First-principles data

1. GeOsSe (space group Pmn21), temperature: 300: self-consistent phonons (a learned potential corrected by r2SCAN+rVV10, on DFT's structure as the potential relaxed it when warm) lowest static frequency in the superlattice at 300 K by SCPH in a potential corrected to r2SCAN 48 cm⁻¹, static frequency of the softest mode that doubles the cell at 300 K by SCPH in a potential corrected to r2SCAN 76 cm⁻¹, static frequency of the lowest optical mode at Γ at 300 K by SCPH in a potential corrected to r2SCAN 109 cm⁻¹, anharmonicity σ at 300 K by SCPH in a potential corrected to r2SCAN+rVV10 0.16, volume at 300 K by SCPH in a potential corrected to r2SCAN 17.44 Å³ per atom, vibrational free energy at 300 K by SCPH in a potential corrected to r2SCAN -8.6 meV per atom
2. AgRhO3 (space group R-3, No. 148): HSE theoretical least direct gap 0.33 eV
3. Ba2Au6Ga (space group P-3m1, No. 164): r²SCAN plasma frequency 4.38 eV, rms Fermi velocity 7.22 ×10⁵ m/s, resistivity times mean free path 20.0 ×10⁻¹⁶ Ω m², lowest plasma frequency 3.91 eV, highest plasma frequency 4.60 eV, resistivity times mean free path along best axis 18.9 ×10⁻¹⁶ Ω m²
4. Rb3LaCe2Te6 (space group C2/m, No. 12): HSE theoretical band gap 2.26 eV
5. full-Heusler ScPd2Sn: r²SCAN density 8.93 g/cm³, energy above competing phases -36 meV/atom, cohesive energy 4.74 eV/atom, states at Fermi level 0.42 per eV per atom
6. VMo2Mn5B2 (space group P4/mbm, No. 127): r²SCAN quadrupole coupling size (Mo) 1.91 MHz, highest NQR line (Mo) 0.518 MHz, field gradient Vzz (B) -0.47 ×10²¹ V/m², field gradient's asymmetry (B) 0.33, quadrupole coupling size (B) 0.462 MHz, highest NQR line (B) 0.235 MHz
7. BaCdO2 (space group Pnma, No. 62): r²SCAN energy above hull 0.0 meV/atom, cohesive energy 4.25 eV/atom, density 6.91 g/cm³
8. P2/c ScNbO4(11-1) on Immm RbO(011): r2SCAN+rVV10 with HSE06 band edges valence offset (film less substrate) -3.87 eV, conduction offset (film less substrate) -2.23 eV
9. NaLaRuH6 (space group F-43m): GGA-PBEsol lowest optical phonon at the zone centre (negative if imaginary) 156.9 cm⁻¹, mean electronic relative permittivity 5.553, long-wavelength refractive index (mean over directions) 2.357, birefringence (extraordinary less ordinary index) 0.000
10. Cr2SiO6 (space group P42/mnm, No. 136): HSE volume 8.7 Å³/atom
11. Ba2MgAl3Sn4 (space group P-4m2, No. 115): r²SCAN states at the Fermi level 0.28 per eV per atom
12. Ag2Au (space group Immm, No. 71): EAM (force field) volume 16.8 Å³/atom